Simulation summary

formula, space group, functional, energy above hull (E_hull) [meV per atom], E_coh [eV atom⁻¹], total DOS at the Fermi energy [per eV per atom], Sommerfeld parameter γ from the bare DOS at EF [mJ/(mol K²)], ρ_calc [g/cm3]
intermetallic Y5RuRh2, "Pbam, No. 55", r2SCAN, 50, 5.27, 0.59, 11.12, 6.54